Simulation summary

## dipotassium tungstate (K₂WO₄) (C2/m)
revPBE results
unit cell volume: 580.4 Å³
number of atoms in the cell: 28